Calculated properties

compound & space group & method & result \\
\hline
Hf2TaPd & P4/mmm & r²SCAN & free-carrier plasma energy without interband screening 5.17 eV; lowest bare plasma energy over all polarisations 3.66 eV; first (lowest) plasmon energy 18.62 eV; −ε$_1$/ε$_2$ at 633 nm 0.48; α$_s$ (opaque sample) 36 %; light transmittance τ$_v$ of a 10 nm layer 24 % \\
Cu2 Rh1 Sc6 & Immm, no. 71 & r²SCAN & free-carrier plasma energy without interband screening 1.89 eV; lowest bare plasma energy over all polarisations 1.70 eV; first (lowest) plasmon energy 13.02 eV; −ε$_1$/ε$_2$ at 633 nm 0.12; α$_s$ (opaque sample) 43 %; light transmittance τ$_v$ of a 10 nm layer 26 % \\
Mo2 V2 W1 & C2/m, no. 12 & r²SCAN & free-carrier plasma energy without interband screening 5.79 eV; lowest bare plasma energy over all polarisations 5.47 eV; first (lowest) plasmon energy 11.03 eV; −ε$_1$/ε$_2$ at 633 nm 0.05; α$_s$ (opaque sample) 34 %; light transmittance τ$_v$ of a 10 nm layer 16 % \\
Ag1 Pd1 Zn2 & Fm$\bar{3}$m, no. 225 & r²SCAN & free-carrier plasma energy without interband screening 9.01 eV; −ε$_1$/ε$_2$ at 633 nm 10; α$_s$ (opaque sample) 15 %; light transmittance τ$_v$ of a 10 nm layer 67 %; mean imaginary part of the interband dielectric function from 800 to 2500 nm 2.7 \\
Cu1 P1 Zr1 & P$\bar{6}$m2, no. 187 & r²SCAN & free-carrier plasma energy without interband screening 2.13 eV; first (lowest) plasmon energy 18.39 eV; α$_s$ (opaque sample) 46 %; light transmittance τ$_v$ of a 10 nm layer 25 %; energy width ΔE of the hyperbolic window 0.00 eV; mean imaginary part of the interband dielectric function from 800 to 2500 nm 38 \\
Bi3 Mg7 N2 & Cmmm, no. 65 & r2SCAN+rVV10 & free-carrier plasma energy without interband screening 3.21 eV; lowest bare plasma energy over all polarisations 3.05 eV; first (lowest) plasmon energy 13.93 eV; α$_s$ (opaque sample) 63 %; light transmittance τ$_v$ of a 10 nm layer 41 %; energy width ΔE of the hyperbolic window 0.00 eV \\
Ag1 Ge4 La2 Ni3 & P$\bar{4}$m2, no. 115 & r²SCAN & free-carrier plasma energy without interband screening 4.50 eV; lowest bare plasma energy over all polarisations 3.70 eV; first (lowest) plasmon energy 14.80 eV; α$_s$ (opaque sample) 45 %; light transmittance τ$_v$ of a 10 nm layer 32 %; energy width ΔE of the hyperbolic window 0.00 eV \\
U2SbO2 & I4/mmm & r²SCAN & free-carrier plasma energy without interband screening 1.39 eV; first (lowest) plasmon energy 15.57 eV; α$_s$ (opaque sample) 63 %; light transmittance τ$_v$ of a 10 nm layer 48 %; mean imaginary part of the interband dielectric function from 800 to 2500 nm 13 \\
Ag2 Ba1 In1 Te4 & I$\bar{4}$2m, no. 121 & r2SCAN+rVV10 & free-carrier plasma energy without interband screening 2.14 eV; lowest bare plasma energy over all polarisations 1.03 eV; first (lowest) plasmon energy 12.35 eV; α$_s$ (opaque sample) 71 %; light transmittance τ$_v$ of a 10 nm layer 51 %; energy width ΔE of the hyperbolic window 0.01 eV \\
Cd1 Pt2 Si1 & Pmmn, no. 59 & r²SCAN & free-carrier plasma energy without interband screening 6.15 eV; lowest bare plasma energy over all polarisations 5.01 eV; first (lowest) plasmon energy 17.62 eV; −ε$_1$/ε$_2$ at 633 nm 0.11; α$_s$ (opaque sample) 39 %; light transmittance τ$_v$ of a 10 nm layer 29 % \\
Pt1 Ru2 Sc8 & Imm2, no. 44 & r²SCAN & free-carrier plasma energy without interband screening 1.73 eV; lowest bare plasma energy over all polarisations 1.20 eV; first (lowest) plasmon energy 12.28 eV; α$_s$ (opaque sample) 49 %; light transmittance τ$_v$ of a 10 nm layer 25 %; energy width ΔE of the hyperbolic window 0.00 eV \\
Ga1 Rh1 Sc4 Zn2 & R$\bar{3}$m, no. 166 & r²SCAN & free-carrier plasma energy without interband screening 3.48 eV; lowest bare plasma energy over all polarisations 3.26 eV; first (lowest) plasmon energy 13.62 eV; α$_s$ (opaque sample) 46 %; light transmittance τ$_v$ of a 10 nm layer 33 %; energy width ΔE of the hyperbolic window 0.00 eV \\
La3PdGa10 & Pmmm & r²SCAN & free-carrier plasma energy without interband screening 3.29 eV; lowest bare plasma energy over all polarisations 1.95 eV; first (lowest) plasmon energy 13.54 eV; α$_s$ (opaque sample) 43 %; light transmittance τ$_v$ of a 10 nm layer 21 %; energy width ΔE of the hyperbolic window 0.00 eV \\
N3 Sc4 Si1 & P6$_3$/mmc, no. 194 & r²SCAN & free-carrier plasma energy without interband screening 3.32 eV; lowest bare plasma energy over all polarisations 1.49 eV; first (lowest) plasmon energy 13.54 eV; −ε$_1$/ε$_2$ at 633 nm 0.17; α$_s$ (opaque sample) 51 %; light transmittance τ$_v$ of a 10 nm layer 50 % \\
Mo2 V1 & C2/m, no. 12 & r²SCAN & free-carrier plasma energy without interband screening 6.69 eV; lowest bare plasma energy over all polarisations 6.38 eV; first (lowest) plasmon energy 11.15 eV; −ε$_1$/ε$_2$ at 633 nm 0.01; α$_s$ (opaque sample) 34 %; light transmittance τ$_v$ of a 10 nm layer 14 % \\
Ba1 Cu1 Mg2 Se4 & Cmcm, no. 63 & r²SCAN & free-carrier plasma energy without interband screening 1.72 eV; lowest bare plasma energy over all polarisations 0.91 eV; first (lowest) plasmon energy 14.34 eV; α$_s$ (opaque sample) 78 %; light transmittance τ$_v$ of a 10 nm layer 88 %; energy width ΔE of the hyperbolic window 0.00 eV \\
Al1 I2 Pd5 & I4/mmm, no. 139 & r2SCAN+rVV10 & free-carrier plasma energy without interband screening 2.27 eV; lowest bare plasma energy over all polarisations 1.29 eV; first (lowest) plasmon energy 15.25 eV; α$_s$ (opaque sample) 51 %; light transmittance τ$_v$ of a 10 nm layer 24 %; energy width ΔE of the hyperbolic window 0.00 eV \\
Pd2SnGe & Pmc21 & r²SCAN & free-carrier plasma energy without interband screening 4.97 eV; lowest bare plasma energy over all polarisations 4.08 eV; first (lowest) plasmon energy 15.74 eV; −ε$_1$/ε$_2$ at 633 nm 0.05; α$_s$ (opaque sample) 39 %; light transmittance τ$_v$ of a 10 nm layer 19 % \\